First-principles data

- amorphous La50Hf36Bi14 oxide: r2SCAN+rVV10 (remark: a learned potential made the glass) mass density (ρ) 7.57 g/cc